compound & space group & theory & ε$_{2}$ at 0.5 eV excluding the intraband (Drude) term & ε$_{2}$ at 0.75 eV excluding the intraband (Drude) term & ε$_{2}$ at 1 eV excluding the intraband (Drude) term & ε$_{2}$ at 1.25 eV excluding the intraband (Drude) term & ε$_{2}$ at 1.5 eV excluding the intraband (Drude) term & ε$_{2}$ at 2 eV excluding the intraband (Drude) term \\
\hline
Mn$_{3}$Sn & Fm$\bar{3}$m & r²SCAN & 29 & 30 & 25 & 21 & 29 & 13 \\